Calculated properties

[r²SCAN+rVV10 with HSE06 band edges] ordered Cd₀.₅Zn₀.₅Se (space group R3m), N at the Se position, at (0, 0, 0.62) on Wyckoff site 3a, growth optimized to form this defect: ΔH_f (E_F = E_VBM + E_g/2) = 2.23 eV
[r²SCAN] BiRh₃O₆ (space group C2/m): surface energy weighted by Wulff facet area fractions = 1.02 J/m2, percentage of total facet area from the dominant form in the equilibrium morphology = 26 %, flatness of the equilibrium crystal habit = 1.71, elongation of the Wulff polyhedron = 1.03, equilibrium morphology sphericity = 0.88, energy of formation of a 5 nm nanocrystal = -0.796 eV atom⁻¹
[HSE] HfV₃ (space group P4/nmm): density of states within about 0.4 eV of the Fermi energy = 0.969 states/eV per atom
[PET-OMat-S (machine-learned potential)] γ-GaSe (remark: doubtful: it includes the strain energy of another functional's geometry): formation energy per atom = -0.57 eV atom⁻¹; vs observed: GaSe (phase not stated): formation enthalpy -38.5 kcal/mol (298 K)
[r²SCAN+rVV10 with HSE06 band edges] Pnma barium hydride (100)/Fm3̄m potassium chloride (100) heterojunction, lattice match 2: valence-band offset (BaH₂ minus KCl) = 2.82 eV, conduction-band offset (BaH₂ minus KCl) = 0.111 eV
[r²SCAN+rVV10] Tm5Os2Te2 (space group Cmce): formation energy per atom = -0.89 eV atom⁻¹
[r²SCAN+D4] hexagonal Sb2Te (space group P-3m1): net magnetic moment μ = 0.00 μB per atom
[r²SCAN] CaSn (010) surface (space group Cmcm): r²SCAN adsorption energy of H = 0.08 eV
[r²SCAN] ordered Sr₀.₅Ca₁.₅Pt (space group Pmc2₁) (remark: metallic, and in good metals electrons carry most of the heat): K/G = 2.61, longitudinal wave velocity = 3.43 km s⁻¹, transverse sound velocity = 1.73 km s⁻¹, v_m = 1.94 km s⁻¹, T_D = 192 K, minimum phonon thermal conductivity = 0.42 W/m-K
[GGA-PBEsol] MgLaCu₂Ge₂ (space group P3̄m1): bulk modulus B_0 = 92 GPa
[r²SCAN] Mg₃Ni₄Al (space group P4/mmm): EFG V_zz (Al) = -0.06 ×10²¹ V/m², (V_xx − V_yy)/V_zz at the Al site = 0.00, abs(C_Q) for Al = 0.205 MHz, highest Al NQR frequency = 0.062 MHz
[r²SCAN] double perovskite Cs₂NaYF₆: ⟨V_Bader⟩(Cs) = 32.7 Å³, ⟨V_Bader⟩(Na) = 8.3 Å³, ⟨V_Bader⟩(Y) = 12.0 Å³, ⟨V_Bader⟩(F) = 16.3 Å³
[r²SCAN] YbNb(PO4)2 (space group C2/m): magnitude of m_s(Yb) with SOC = 0.30 Bohr magnetons, magnitude of m_s(Nb) with SOC = 0.67 Bohr magnetons, net spin magnetisation including spin-orbit coupling = 1.11 μB per formula unit
[r²SCAN+SOC] Bi₂O₂Se (space group C2/c), hole transport (remark: The undoped crystal's own electrons and holes change the coefficient by 10 μV/K or more up to 10¹⁸ per cm³ at 900 K, and the second set's often at heavier doping and lower temperature too. Those values hang on the gap, and on giving electrons and holes the same relaxation time. r2SCAN usually makes a gap too narrow. HSE06 gives these bands a gap of 1.41 eV): 300 K Seebeck coefficient when doped to 1e+18 carriers per cubic centimeter = 662 μV/K, 300 K Seebeck coefficient when doped to 1e+19 carriers per cubic centimeter = 465 μV/K, 300 K Seebeck coefficient when doped to 1e+20 carriers per cubic centimeter = 275 μV/K, 300 K Seebeck coefficient when doped to 1e+21 carriers per cubic centimeter = 123 μV/K
[LAK] LaMnSb₂ (space group P4/nmm): density of states within about 0.2 eV of the Fermi energy = 0.644 states/eV per atom, largest single-site spin moment (m_max) = 4.047 Bohr magnetons
[r²SCAN] TiAgAu (space group P4/nmm): volume-normalized absorption cross section of a small nanosphere in water (400–700 nm) = 15 μm²/μm³, volume-normalized absorption cross section of a small nanosphere in water (700–1350 nm) = 3.9 μm²/μm³
[HSE] Ag₂W₂O₇ (space group P1̄), O self-interstitial: (−1/−2) level relative to the valence band maximum = 1.65 eV, (−1/−2) level's depth below the conduction band minimum = 1.21 eV
[r²SCAN with HSE06 band edges] 3C-SiC(110)–ZrOs interface (remark: this method failed its lab check): n-type barrier height = 0.63 eV, p-type barrier height = 1.60 eV
[r²SCAN] In₂Sn₂BiSb (space group P4̄m2): calculated electronic band gap = 0.00 eV
[r²SCAN+rVV10] YInTe₂ (space group Pmmn): E above hull = 61 meV per atom, cohesive energy per atom = 4.10 eV atom⁻¹, ρ = 5.78 g/cc, formation energy per atom including spin-orbit coupling = -1.092 eV atom⁻¹
[r²SCAN] Rh₂HfAl (space group P4/mmm): mean Bader effective charge Q_B of Rh = -1.68 e, mean Bader effective charge Q_B of Hf = 1.69 e, mean Bader effective charge Q_B of Al = 1.66 e
[GGA-PBEsol] MnGe₄S₅ (space group I4) (remark: not the ground state): frequency of the lowest Γ-point optical mode (negative values denote imaginary frequencies) = 56.78 cm^-1
[r²SCAN] CrB₄ (001) surface (space group Pnnm), 4.2 Å slab (remark: doubtful): largest single-site spin moment (m_max) = 1.791 Bohr magnetons
[AM05] In2BNP2 (space group Cm), -1.5% uniaxial strain along [001]: calculated electronic band gap = 0.00 eV